DFT results

DFT (r2SCAN) run on CaSrNCl (space group R3m), (11-20) surface plane, 11.2 Å thin film finished: surface energy = 0.9 J/m2
DFT (r2SCAN) run on Pd3LiH4 (space group Pbam), (110) surface plane finished: surface energy = 0.8 J/m2